DFT results

Formula; Space group; Theory; Result
AgAuPbO2; No. 15; DFT (r2SCAN); "cell volume 358.3 Å³; number of atoms in the cell 20"
LaMgBePN4; P1; hybrid DFT (HSE06); "cell volume (Z = 3) 274.3 Å³; volume per atom 11.43 Å³"
AgTcO3; No. 167; DFT (r2SCAN); "cell volume (hexagonal axes) 339.3 Å³; number of formula units Z 6; volume per atom 11.31 Å³"
aluminum; -; EAM (force field); cell volume (4 atoms) 66.43 Å³